Simulation summary

Compound & Symmetry & Theory & Result \\
\hline
FeVO4 & Pc & r²SCAN+U & unit cell volume (Z = 2) 125.6 Å³; volume per atom 10.47 Å³ \\
LaY$_4$As$_5$ & R$\bar{3}$m & PBE & unit cell volume (hexagonal axes) 770.6 Å³; number of atoms in the cell 30 \\
SnSi$_3$ & Pmma & r²SCAN & unit cell volume 185.1 Å³; number of formula units Z 2 \\
Zr$_5$ZnSn$_3$ & P6$_3$/mcm & r²SCAN & unit cell volume (18 atoms) 383.8 Å³; volume per atom 21.32 Å³ \\
CsCl-type PdAl & - & PBE+D3 & unit cell volume (Z = 1) 28.02 Å³ \\
Y$_3$Lu$_2$AlO$_9$ & P31m & r²SCAN & unit cell volume 194.5 Å³; number of atoms in the cell 15 \\
LaAsAl$_2$O$_6$ & R32 & PBE & unit cell volume (hexagonal axes) 320.1 Å³; number of formula units Z 3; volume per atom 10.67 Å³ \\
BiInO4 & P2/c & r²SCAN & unit cell volume 156.7 Å³; number of atoms in the cell 12 \\
Zr$_2$SnS$_5$Se & P3m1 & rVV10 & unit cell volume 213.4 Å³; number of formula units Z 1 \\
Ge$_5$Sn & I$\bar{4}$m2 & PET-OMAD-S (machine-learned potential) & unit cell volume 296.0 Å³; number of atoms in the cell 12 \\
C$_5$Si$_7$ & P3m1 & PET-OMAD-S (machine-learned potential) & unit cell volume (12 atoms) 139.7 Å³; volume per atom 11.64 Å³ \\
K$_3$LiVO$_4$ & C2/c & PBE+U & unit cell volume (Z = 4) 604.1 Å³ \\